Calculated properties

[DFT-r2SCAN] Cs3Rb5MnO6 (space group Cc) (remark: another spin order may be lower): total spin moment = 3.0 μB/formula unit